- TaNbCo$_4$Al$_2$ (P4/mmm, no. 123): optPBE-vdW (remark: doubtful: it includes the strain energy of another functional's geometry) energy of mixing from NbCo2Al and TaCo2Al in the Fm-3m structure -0.325 meV/atom